First-principles data

At the DFT-r2SCAN level, Cr<sub>6</sub>FeRh<sub>5</sub> in #71 shows a total magnetic moment per atom of 0.00 μB per atom.
At the DFT-r2SCAN level, BaRh<sub>6</sub>As<sub>4</sub> in #187 shows an As 4p electron count per atom (filled states) of 3.5 and an occupied As 4p band center relative to the Fermi level of -4.87 eV.
According to DFT-r2SCAN, Ni<sub>2</sub>Pt<sub>9</sub>CuZn<sub>3</sub>Al in #123 has a maximum magnetic moment on an individual atom of 1.08 μ_B, a magnetisation μ<sub>0M</sub> of 0.00 T, an unsigned degree of spin polarisation at E<sub>F</sub> of 0.00 % and a magnetic energy difference ΔE = E<sub>other</sub> − E<sub>FM</sub> (lowest-energy other order) of -26 meV per magnetic atom.
According to DFT-r2SCAN, the (0 0 1) face of BaHfSe<sub>3</sub> in #63 (7.8 Å film) has a surface energy of 0.45 J m-2.